- Mn6RuGe (space group Fm-3m): r²SCAN unit cell volume (Z = 4) 448.6 Å³
- Rb10MnGa9O20(OH)4 (space group P1): r2SCAN+rVV10 unit cell volume (Z = 1) 733.9 Å³, volume per atom 15.29 Å³